Calculated properties

Task: estimate the r²SCAN+U shifted to the HSE06 gap result for ferroaxinite (Ca2FeAl2HSi4BO16).
Answer: refractive index for 589 nm light polarised at an angle of 35° to the a-axis 1.68, refractive index at 589 nm at 25° to the c axis 1.69 and refractive index for 589 nm light polarised at an angle of 41° to the b-axis 1.69